Computed values

[r2SCAN+rVV10] monolayer PtS2 on RuO2(110): unrelaxed W_sep = 0.395 J/m², interlayer distance = 2.32 Å, work function Φ of the contact = 5.47 eV, shift of the vacuum level caused by the 2D overlayer = 0.157 eV
[r2SCAN+rVV10] WSi₂(110)/1L-MoSi₂N₄: unrelaxed W_sep = 0.392 J/m², interlayer distance = 3.51 Å, work function Φ of the contact = 4.34 eV, shift of the vacuum level caused by the 2D overlayer = -0.437 eV
[r2SCAN+rVV10] monolayer MoSSe (S side down) on Sn(100): unrelaxed W_sep = 0.437 J/m², interlayer distance = 3.21 Å, work function Φ of the contact = 4.22 eV, shift of the vacuum level caused by the 2D overlayer = -0.150 eV
[r2SCAN+rVV10] Ti₃C₂Cl₂/1L-GaSe: unrelaxed W_sep = 0.225 J/m², interlayer distance = 3.457 Å, work function Φ of the contact = 4.527 eV, shift of the vacuum level caused by the 2D overlayer = 0.053 eV